Calculated properties

With r2SCAN, we obtain for NbZn13 [C2/m] a niobium 4d density of states at the Fermi energy per eV per niobium atom of 0.51 and a zinc 3d density of states at the Fermi energy per eV per zinc atom of 0.004.

Calculations on Heusler Pd2HfIn with r2SCAN+rVV10 yield a ΔEf of -0.75 eV atom⁻¹.

With r2SCAN, we obtain for Hf2Ti3Cu2 [R3m, #160] an electronic density of states at the Fermi level N(EF) of 0.64 per eV per atom.

Calculations on Cd3BeSe4 [P-43m, #215] with a thermal average over PBEsol's bands (fitted to HSE06's) yield an n-type conductivity effective mass from HSE06 bands of 0.156 mₑ.